r²SCAN run on Au3MgBa3 (space group C2/m, #12) finished: electric field gradient Vzz at Mg = 0.33 ×10²¹ V/m², asymmetry parameter η of the Mg EFG tensor = 0.29, magnitude of CQ(Mg) = 1.59 MHz, frequency of the uppermost Mg NQR line = 0.470 MHz
r²SCAN run on MoY2O6 (space group I4_1/acd, #142) finished: electric field gradient Vzz at Y = 5.26 ×10²¹ V/m², asymmetry parameter η of the Y EFG tensor = 0.53, electric field gradient Vzz at Mo = -12.3 ×10²¹ V/m², asymmetry parameter η of the Mo EFG tensor = 0.00, magnitude of CQ(Mo) = 6.56 MHz, frequency of the uppermost Mo NQR line = 1.97 MHz
r²SCAN run on La11Sr (space group P6/mmm, #191) finished: electric field gradient Vzz at Sr = 2.31 ×10²¹ V/m², asymmetry parameter η of the Sr EFG tensor = 0.00, magnitude of CQ(Sr) = 17.0 MHz, frequency of the uppermost Sr NQR line = 2.83 MHz
r²SCAN run on AgAl2O(BO3)2 (space group C2) finished: electric field gradient Vzz at Ag = -16.3 ×10²¹ V/m², asymmetry parameter η of the Ag EFG tensor = 0.28, electric field gradient Vzz at Al = -3.05 ×10²¹ V/m², asymmetry parameter η of the Al EFG tensor = 0.26, magnitude of CQ(Al) = 10.8 MHz, frequency of the uppermost Al NQR line = 3.20 MHz
r²SCAN+U+rVV10 run on double perovskite CrAgCs2Br6 finished: electric field gradient Vzz at Cr = -0.011 ×10²¹ V/m², asymmetry parameter η of the Cr EFG tensor = 0.00, magnitude of CQ(Cr) = 0.041 MHz, frequency of the uppermost Cr NQR line = 0.020 MHz, electric field gradient Vzz at Br = 32.9 ×10²¹ V/m², asymmetry parameter η of the Br EFG tensor = 0.00
r²SCAN run on FePtAl (space group Cmcm) finished: electric field gradient Vzz at Fe = 4.00 ×10²¹ V/m², asymmetry parameter η of the Fe EFG tensor = 0.29, electric field gradient Vzz at Al = 0.64 ×10²¹ V/m², asymmetry parameter η of the Al EFG tensor = 0.85, magnitude of CQ(Al) = 2.27 MHz, frequency of the uppermost Al NQR line = 0.615 MHz
r²SCAN+rVV10 run on TlBr4 (space group C2/m) finished: electric field gradient Vzz at Tl = -1.00 ×10²¹ V/m², asymmetry parameter η of the Tl EFG tensor = 0.39
r²SCAN run on Mg4InGa (space group C2/m) finished: electric field gradient Vzz at In = 6.89 ×10²¹ V/m², asymmetry parameter η of the In EFG tensor = 0.25, magnitude of CQ(In) = 129 MHz, frequency of the uppermost In NQR line = 21.3 MHz, electric field gradient Vzz at Ga = 3.67 ×10²¹ V/m², asymmetry parameter η of the Ga EFG tensor = 0.97
r²SCAN run on FrNbF6 (space group P42/mcm) finished: electric field gradient Vzz at Fr = 5.78 ×10²¹ V/m², asymmetry parameter η of the Fr EFG tensor = 0.00, electric field gradient Vzz at Nb = 1.38 ×10²¹ V/m², asymmetry parameter η of the Nb EFG tensor = 0.37, magnitude of CQ(Nb) = 10.7 MHz, frequency of the uppermost Nb NQR line = 1.76 MHz
r²SCAN run on CrVP (space group P-62m, #189) finished: electric field gradient Vzz at V = 2.79 ×10²¹ V/m², asymmetry parameter η of the V EFG tensor = 0.78, magnitude of CQ(V) = 3.50 MHz, frequency of the uppermost V NQR line = 0.702 MHz, electric field gradient Vzz at Cr = 2.87 ×10²¹ V/m², asymmetry parameter η of the Cr EFG tensor = 0.18
r²SCAN run on Sr2Ni2Au (space group Immm) finished: electric field gradient Vzz at Sr = -5.60 ×10²¹ V/m², asymmetry parameter η of the Sr EFG tensor = 0.66, magnitude of CQ(Sr) = 41.3 MHz, frequency of the uppermost Sr NQR line = 6.63 MHz, electric field gradient Vzz at Ni = 2.92 ×10²¹ V/m², asymmetry parameter η of the Ni EFG tensor = 0.07
r²SCAN run on Sc4C2As (space group Cmcm, #63) finished: electric field gradient Vzz at C = -0.40 ×10²¹ V/m², asymmetry parameter η of the C EFG tensor = 0.87, electric field gradient Vzz at As = -7.94 ×10²¹ V/m², asymmetry parameter η of the As EFG tensor = 0.13, magnitude of CQ(As) = 59.7 MHz, frequency of the uppermost As NQR line = 29.9 MHz
r²SCAN+rVV10 run on PaBr4F (space group I4/m) finished: electric field gradient Vzz at Pa = 1.31 ×10²¹ V/m², asymmetry parameter η of the Pa EFG tensor = 0.00, electric field gradient Vzz at Br = 8.43 ×10²¹ V/m², asymmetry parameter η of the Br EFG tensor = 0.62, magnitude of CQ(Br) = 62.9 MHz, frequency of the uppermost Br NQR line = 33.4 MHz
r²SCAN run on W14NbTa (space group Cmmm, #65) finished: electric field gradient Vzz at Ta = -3.82 ×10²¹ V/m², asymmetry parameter η of the Ta EFG tensor = 0.63, magnitude of CQ(Ta) = 293 MHz, frequency of the uppermost Ta NQR line = 60.2 MHz, electric field gradient Vzz at Nb = -1.51 ×10²¹ V/m², asymmetry parameter η of the Nb EFG tensor = 0.64
r²SCAN run on InHfCu2 (space group P6_3/mmc, #194) finished: electric field gradient Vzz at Cu = -1.46 ×10²¹ V/m², asymmetry parameter η of the Cu EFG tensor = 0.00, magnitude of CQ(Cu) = 7.78 MHz, frequency of the uppermost Cu NQR line = 3.89 MHz, electric field gradient Vzz at Hf = -5.83 ×10²¹ V/m², asymmetry parameter η of the Hf EFG tensor = 0.00
r²SCAN run on RuMgNaCl6 (space group P-31c, #163) finished: electric field gradient Vzz at Cl = 14.0 ×10²¹ V/m², asymmetry parameter η of the Cl EFG tensor = 0.67, magnitude of CQ(Cl) = 27.7 MHz, frequency of the uppermost Cl NQR line = 14.9 MHz